First-principles data

AgCuN<sub>2</sub> [C2/m, No. 12] by DFT-LDA => DOS within ~0.2 eV of E<sub>F</sub> 0.515 states/eV per atom, average v<sub>F</sub> 3.482 10⁵ m/s
WRu<sub>2</sub>Ga [P4/mmm, No. 123] by vdW-DF-cx => DOS within ~0.2 eV of E<sub>F</sub> 0.638 states/eV per atom, average v<sub>F</sub> 4.705 10⁵ m/s